formula, symmetry, functional, result
cubic Rb₂KAlF₆, Fm3̄m, r²SCAN, net spin moment 0.0 Bohr magnetons per atom
Ba3BiN, P63/mmc, r2SCAN+rVV10, mean atomic volume 33 Å³/atom